Computed values

compound  space group  method  result
SrPtMnGe2  I-4m2  GGA-PBEsol  unit-cell volume (10 atoms) 189.7 Å³
Hg3TeSe2  Cc  r2SCAN+rVV10  unit-cell volume (24 atoms) 739.4 Å³; volume per atom 30.81 Å³